{"compound": "Rh", "space_group": "Fm-3m", "method": "PBEsol", "direction-averaged CLTE at 300 K [×10⁻⁶ K⁻¹]": 7.653, "Grüneisen parameter at 300 K": 2.286, "molar heat capacity at constant pressure and 300 K [J/(mol K)]": 24.70, "entropy at 298.15 K [J/(mol K)]": 30.84, "measured": "linear thermal expansion coefficient 8.5 10⁻⁶/K (fcc (A1), 273 to 373 K), Grüneisen parameter 2.26, heat capacity 24.7 J/(mol K) (273 to 373 K), standard entropy 31.5 J/(mol K) (298 K)"}
{"compound": "rutile SnO2", "space_group": "P4_2/mnm", "method": "PBEsol", "direction-averaged CLTE at 300 K [×10⁻⁶ K⁻¹]": 3.726, "Grüneisen parameter at 300 K": 0.815, "molar heat capacity at constant pressure and 300 K [J/(mol K)]": 56.64, "entropy at 298.15 K [J/(mol K)]": 55.23, "measured": "linear thermal expansion coefficient 3.37 10⁻⁶/K (tetragonal, 298 to 773 K), Grüneisen parameter 0.892 (rutile, 298 K, thermodynamic, from measured expansion, bulk modulus and heat capacity), heat capacity 52.59 J/(mol K) (cassiterite, 298 K), standard entropy 49.04 J/(mol K) (298.15 K)"}
{"compound": "rock-salt NaBr", "method": "PBE", "direction-averaged CLTE at 300 K [×10⁻⁶ K⁻¹]": 44.34, "Grüneisen parameter at 300 K": 1.760, "molar heat capacity at constant pressure and 300 K [J/(mol K)]": 52.18, "entropy at 298.15 K [J/(mol K)]": 89.20, "measured": "linear thermal expansion coefficient 43 10⁻⁶/K (NaCl type), Grüneisen parameter 1.65 (NaCl structure, from thermal data), heat capacity 51.92 J/(mol K) (cubic, single crystal), standard entropy 86.82 J/(mol K) (single crystal, 298.15 K, low-temperature calorimetry)"}
{"compound": "Ga3BAs4", "space_group": "P-43m", "method": "PBEsol", "direction-averaged CLTE at 300 K [×10⁻⁶ K⁻¹]": 6.167, "Grüneisen parameter at 300 K": 0.823, "molar heat capacity at constant pressure and 300 K [J/(mol K)]": 178.48, "entropy at 298.15 K [J/(mol K)]": 231.68}